DFT results

WMo3Se8 (space group P-6m2) / r²SCAN+rVV10 / rigidity modulus 35.6 GPa / Young modulus 86.5 GPa / Poisson coefficient 0.22 / volumetric mass density 7.39 g/cm3 / bulk modulus 38.6 GPa / elastic anisotropy (universal index) 4.1
trigonal CrNaTe₂ (space group P3̄m1) / DFT (r2SCAN) / rigidity modulus 25 GPa / Young modulus 61 GPa
GeCl2F2 (space group C2/c) / r²SCAN+rVV10 / rigidity modulus 3 GPa / Young modulus 8 GPa
tetragonal NiNbGe₂ (space group P4/nmm) / DFT (r2SCAN) / rigidity modulus 101 GPa / Young modulus 251 GPa / Poisson coefficient 0.24 / volumetric mass density 8.31 g/cm3 / bulk modulus 164 GPa / elastic anisotropy (universal index) 0.26
triclinic C₅H₉NS₂ (space group P1̄) / r²SCAN+rVV10 / rigidity modulus 5.3 GPa / Young modulus 13.7 GPa / Poisson coefficient 0.30 / volumetric mass density 1.42 g/cm3 / bulk modulus 10.7 GPa / elastic anisotropy (universal index) 2.4
SrCu2O2 (space group I41/amd) / r²SCAN+rVV10 / rigidity modulus 30 GPa / Young modulus 82 GPa
monoclinic Mo₃Li₄O₈ (space group C2) / r²SCAN+U / rigidity modulus 29 GPa / Young modulus 78 GPa
tetragonal Al₄PdAg₄SrSi₄O₁₈ (space group I4₁/amd) / DFT (r2SCAN) / rigidity modulus 10 GPa / Young modulus 29 GPa
orthorhombic Co₅LaSi₃ (space group Cmcm) / DFT (r2SCAN) / rigidity modulus 64.0 GPa / Young modulus 167 GPa / Poisson coefficient 0.31 / volumetric mass density 6.80 g/cm3 / bulk modulus 144 GPa / elastic anisotropy (universal index) 1.5
NiSiO3 (space group C2/c) / r²SCAN+U / rigidity modulus 61 GPa / Young modulus 157 GPa
1T'-TaTe₂ / r²SCAN+rVV10 / rigidity modulus 26 GPa / Young modulus 65 GPa
rhombohedral Pt₂PdSc₄ (space group R3̄m) / DFT (r2SCAN) / rigidity modulus 45 GPa / Young modulus 120 GPa
rhombohedral FeVB₂O₆ (space group R32) / r²SCAN+U / rigidity modulus 101 GPa / Young modulus 258 GPa
cubic ZrCa₆O₈ (space group Fm3̄m) / DFT (r2SCAN) / rigidity modulus 73.3 GPa / Young modulus 179 GPa / Poisson coefficient 0.22 / volumetric mass density 3.51 g/cm3 / bulk modulus 108 GPa / elastic anisotropy (universal index) 0.00
LaAu3Al7 (space group R-3c) / DFT (r2SCAN) / rigidity modulus 70.2 GPa / Young modulus 173 GPa / Poisson coefficient 0.23 / volumetric mass density 7.49 g/cm3 / bulk modulus 107 GPa / elastic anisotropy (universal index) 0.26
monoclinic K₂Ge₂SiO₇ (space group P2₁) / r²SCAN+rVV10 / rigidity modulus 36 GPa / Young modulus 90 GPa
monoclinic La₅BaP₆ (space group C2/m) / r²SCAN+rVV10 / rigidity modulus 33.6 GPa / Young modulus 86.8 GPa / Poisson coefficient 0.29 / volumetric mass density 4.91 g/cm3 / bulk modulus 69.4 GPa / elastic anisotropy (universal index) 0.79
orthorhombic Nb₂CoS₄ (space group Pnnm) / DFT (r2SCAN) / rigidity modulus 71.5 GPa / Young modulus 174 GPa / Poisson coefficient 0.21 / volumetric mass density 5.30 g/cm3 / bulk modulus 99.2 GPa / elastic anisotropy (universal index) 0.10
Y4IrAu3 (space group P4/mmm) / DFT (r2SCAN) / rigidity modulus 33.7 GPa / Young modulus 91.2 GPa / Poisson coefficient 0.35 / volumetric mass density 10.6 g/cm3 / bulk modulus 103 GPa / elastic anisotropy (universal index) 0.09
ScCo2Si2 (space group I4/mmm) / DFT (r2SCAN) / rigidity modulus 105 GPa / Young modulus 263 GPa
cubic Rb₂GeF₆ / DFT (r2SCAN) / rigidity modulus 9.0 GPa / Young modulus 23.6 GPa / Poisson coefficient 0.31 / volumetric mass density 3.86 g/cm3 / bulk modulus 20.6 GPa / elastic anisotropy (universal index) 0.00
trigonal UIn₂O₆ (space group P321) / DFT (r2SCAN) / rigidity modulus 46 GPa / Young modulus 126 GPa
VCrMn (space group P4mm) / DFT (r2SCAN) / rigidity modulus 87.4 GPa / Young modulus 203 GPa / Poisson coefficient 0.16 / volumetric mass density 6.63 g/cm3 / bulk modulus 99.3 GPa / elastic anisotropy (universal index) 0.10
tetragonal Zr₄Hf₈CaLi₃N₁₆ (space group I4/mmm) / DFT (r2SCAN) / rigidity modulus 181 GPa / Young modulus 436 GPa